r²SCANh gives Mn$_{6}$SiPo$_{4}$ (I4/mmm) a band gap by r2SCANh of 0.96 eV and an excess of the least direct gap over the band gap by r2SCANh of 0.17 eV.